Calculations on KNa$_2$In$_3$Cl$_6$ in C2/m, #12 with r²SCAN+rVV10 yield a convex hull distance ΔE$_{hull}$ of 71 meV atom⁻¹, an atomisation energy per atom of 3.13 eV per atom and a ρ of 3.19 g/cc. Calculations on the 119Sn Mössbauer spectrum of Pd$_2$SnTe in P2$_1$/c, #14 with DFT (r2SCAN) yield an isomer shift (IS) at the Sn site relative to CaSnO$_3$ or SnO$_2$ of 1.98 mm/s, a tin quadrupole splitting Δ of -0.72 mm/s, an electric field gradient V$_{zz}$ at Sn of 8.20 ×10²¹ V/m² and an asymmetry parameter η of the Sn EFG tensor of 0.64. With DFT (r2SCAN), we obtain for La8MgAg2 in C2/m an average Bader volume per La atom of 32.6 Å³, an average Bader volume per Mg atom of 32.9 Å³ and an average Bader volume per Ag atom of 33.6 Å³. With DFT (r2SCAN), we obtain for Ba$_5$Zn$_4$Ga in P4/mmm, #123 an electric field gradient V$_{zz}$ at Ga of -2.69 ×10²¹ V/m², an asymmetry parameter η of the Ga EFG tensor of 0.00, a Ga quadrupolar coupling magnitude of 11.1 MHz and a highest ν$_{NQR}$(Ga) of 5.57 MHz. Calculations on Ga₂AlInSc₂N₆ in No. 6 with hybrid DFT (HSE06) yield a mean bond length at the Ga site for 6-fold coordination of 2.146 angstrom and a mean bond length at the Al site for 6-fold coordination of 2.108 angstrom. Calculations on holes in Ag$_2$In$_2$Se$_3$S in C2, #5 with r²SCAN with spin–orbit coupling (remark: The undoped crystal's own electrons and holes change the coefficient by 10 μV/K or more up to 10¹⁸ per cm³ at 600 K and up to 10¹⁹ at 900 K, and the second set's often at heavier doping and lower temperature too. Those values, of which some even have their sign reversed, hang on the gap, and on giving electrons and holes the same relaxation time. r2SCAN usually makes a gap too narrow. HSE06 gives these bands a gap of 1.15 eV) yield a peak relaxation-time-normalized power factor at room temperature of 8.3 ×10¹⁰ W/(m K² s), a peak relaxation-time-normalized power factor at 600 K of 26 ×10¹⁰ W/(m K² s) and a peak relaxation-time-normalized power factor at 900 K of 41 ×10¹⁰ W/(m K² s). Calculations on Ca$_2$In$_2$O$_5$ in Pnma, #62 with DFT (r2SCAN) yield a high-frequency dielectric constant of 3.90, an ionic permittivity of 9.08, a n of 1.97, a birefringence of 0.030, a reflectance in the transparent region below the gap of 0.107 and an electronic dipole polarizability of 15.0 Å³ per formula unit. With hybrid DFT (HSE06), we obtain for Cs$_2$InScS$_4$ in P$\bar{3}$m1, #164 an effective mass of electrons of 0.73 m_0. With PET-OMat-S (machine-learned potential), we obtain for Cu$_2$CdGeS$_2$Te$_2$ in Ama2, #40 an arithmetic mean of the Voigt and Reuss shear moduli of 20.43 GPa, an E$_{Hill}$ of 54.17 GPa, a highest Gamma-point phonon wavenumber of the calculated cell of 278.0 cm⁻¹, an energy relative to the Fmm2 ordering of 24.96 meV atom⁻¹, a Poisson's ratio ν$_H$ in the Hill approximation of 0.326 and a longitudinal wave velocity of the polycrystalline aggregate of 3.856 km s⁻¹. Calculations on a (100)-oriented Pd$_7$Ni$_5$ surface in C2/m, #12 (5.4 Å slab) with DFT (r2SCAN) yield an E$_{surf}$ of 1.8 J/m². With DFT (r2SCAN), we obtain for CuInAl4S8 in R3m an average Cu vibrational frequency ω$_{av}$ of 124 cm⁻¹, an average In vibrational frequency ω$_{av}$ of 132 cm⁻¹, an average Al vibrational frequency ω$_{av}$ of 279 cm⁻¹ and an average S vibrational frequency ω$_{av}$ of 270 cm⁻¹. With DFT (r2SCAN), we obtain for ZnCdSe2 in P3m1 (1 + 1 superlattice) a Tr(κ$_L$)/3 at room temperature of 5.964 W/mK, a lattice thermal conductivity perpendicular to the c axis at room temperature of 5.962 W/mK and an average lattice thermal conductivity of the isotopically pure crystal at room temperature of 6.109 W/mK. With r²SCAN+rVV10 shifted to the HSE06 gap, we obtain for TlHgI in P4/nmm, #129 a computed absorption threshold measured from the band-gap energy of 1.55 eV, a direct absorption edge (α = 10 μm⁻¹) of 2.31 eV, an α$_{dir}$(589 nm) of 3.3 per μm and a photovoltaic efficiency limit of a 0.5 μm film from direct optical transitions of 2.5 %. With r²SCAN+rVV10, we obtain for RuSe$_2$ (ruthenium diselenide) in C2/m, #12 a hole density-of-states effective mass of 1.2 m_0, an effective density of states in the valence band at room temperature of 3.4e+19 per cm³ and a splitting of the top two valence bands of 0.48 eV. With DFT (r2SCAN), we obtain for RuZn$_7$ in Fm$\bar{3}$m, #225 a position of the reflectivity dip of 730 nm and a reflectivity at the dip of 50 %. Calculations on La$_4$Zr$_3$O$_{12}$ in P$\bar{1}$, #2 (calculated at 600 K) with DFT (r2SCAN) yield a frequency at 50% cumulative lattice thermal conductivity for 100 nm grains of 64 cm⁻¹ and a frequency at 90% cumulative lattice thermal conductivity for 100 nm grains of 200 cm⁻¹. With WC, we obtain for ordered Cd$_{0.6}$Hg$_{0.4}$Te in R3m, #160 a volume of 35 Å³ per atom. With DFT (r2SCAN), we obtain for Fe$_2$Rh$_3$Pt$_2$ in Cmmm, #65 a Fe-3d N(E$_F$) per eV per Fe atom of 0.81, a Rh-4d N(E$_F$) per eV per Rh atom of 1.13 and a Pt-5d N(E$_F$) per eV per Pt atom of 0.41. Calculations on Cs$_2$RbBi$_2$Br$_9$ in P321, #150 with hybrid DFT (HSE06) yield a computed band gap of 3.2 eV. With DFT (r2SCAN), we obtain for CoPd$_2$Se$_2$ in Ibam, #72 a d ln μ/d ln V of the magnetic moment μ of 6.17 and a bulk modulus of elasticity of 108 GPa. Calculations on Ba2HI2Cl in P-4m2 with r²SCAN+rVV10 yield a barium 5p occupation number per atom of 6.0, a mean energy of the filled barium 5p states measured from the valence band edge of -12.16 eV, a hydrogen 1s occupation number per atom of 1.7, a mean energy of the filled hydrogen 1s states measured from the valence band edge of -0.22 eV, an iodine 5p occupation number per atom of 5.7 and a mean energy of the filled iodine 5p states measured from the valence band edge of -1.67 eV. Calculations on CdS (cadmium sulphide) in P4$_2$/mnm, #136 with r²SCAN+rVV10 yield a mass-specific isochoric heat capacity at 298 K of 0.320 J/g·K. With r²SCAN+rVV10, we obtain for Pm-3m NiAl(110) on P-3m1 Mg3Sb2(10-11) (remark: this method failed a lab check: work of separation) a work of separation per unit area of 1.13 J/m². Calculations on Ti4Zn5Ga2 in P2/m with DFT (r2SCAN) yield an E$_f$ of -0.3 eV per atom.